Simulation summary

La2TeS2 (P-3m1), at 300 K | r2SCAN+rVV10 | a-axis phonon thermal conductivity κ_ph: 4.6 W/(m·K) | phonon thermal conductivity along b: 4.6 W/(m·K) | c-axis phonon thermal conductivity k_ph: 5.4 W/(m·K)
Rb4SeTe (No. 123), at the lattice parameters of K4SeTe | GW (G0W0@r2SCAN) | calculated minimum direct band gap: 3.688 eV